DFT results

Ni5RuPt4 (#123) / r2SCAN / modulus of rigidity (G) 108 GPa / Young's modulus 282 GPa / Poisson ratio (ν) 0.31 / calculated density 15.2 g/cm³ / bulk modulus −V(∂P/∂V) 244 GPa / A^U 0.46